crystal	symmetry	method	volume of the unit cell (24 atoms) [Å³]	volume per atom [Å³]
Na2TiSe3	C2/m	r2SCAN+rVV10	527.5	21.98